FePtPdNi (space group Pmmm) by WC → net magnetic moment 4.63 μB/formula unit
PO2 (space group Fdd2) by HSE06 → net magnetic moment 0.00 μB/formula unit